Computed values

crystal; symmetry; functional; DD-r²SCANH Eg(min. direct) − Eg(fundamental) [eV]
FNSr2; Fd-3m, No. 227; DD-r2SCANH with spin-orbit coupling; 0.00